{"formula": "CaGaSi", "sg": "P-6m2", "xc": "DFT-r2SCAN", "Drude plasma energy ħΩ_p [eV]": 4.51, "rms electron group velocity at E_F [×10⁵ m/s]": 7.58, "λ × ρ_0 [×10⁻¹⁶ Ω m²]": 18.6, "minimum plasma frequency [eV]": 3.55, "ħω_p (max) [eV]": 4.93, "figure of merit ρλ along the optimal transport axis [×10⁻¹⁶ Ω m²]": 15.8}
{"formula": "La2CuO4", "sg": "Cmce", "case": "+0.75% shear strain between [001] and [100]", "xc": "PBEsol+DMFT", "highest long-lived on-site d-electron moment in the paramagnetic (PM) phase [μ_B]": 0.794, "largest instantaneous d-shell magnetic moment [μ_B]": 0.919}
{"formula": "amorphous hafnium-silicon-oxygen (16.7 at.% Hf, 16.7 at.% Si and 66.7 at.% O)", "case": "S on the Hf site, mean over sites", "xc": "DFT-HSE06", "remark": "this method missed its lab check; a learned potential made the glass; only 1 of 6 sites gave a value", "E_vert(0→+1) referenced to the valence band maximum [eV]": -0.18, "unrelaxed charge transition level, energy below E_CBM, 0 → +1 in the 0 geometry [eV]": 6.10}
{"formula": "Mg2Au3Zn3", "sg": "Amm2", "xc": "DFT-PBEsol", "lowest zone-center optical phonon frequency (negative if imaginary) [1/cm]": 53.27}
{"formula": "beta-CdP2", "case": "O on the P site, site 8b at 0.02 0.02 0.63", "xc": "DD-RSH-CAM", "ε(+/−) − E_v [eV]": 1.18, "E_c − ε(+/−) [eV]": 1.02}
{"formula": "Mg5Ni", "sg": "Pmma", "xc": "DFT-r2SCAN", "⟨q_Bader⟩(Mg) [e]": 0.91, "⟨q_Bader⟩(Ni) [e]": -4.56}
{"formula": "Tl2CdI2Cl2", "sg": "I4/mmm", "xc": "DFT-r2SCAN", "r2SCAN-calculated gap in the absence of spin-orbit effects [eV]": 2.49}
{"formula": "Ti2Ni2InBi", "sg": "I-42d", "xc": "DFT-r2SCAN", "mean atomic volume [Å³/atom]": 17.8}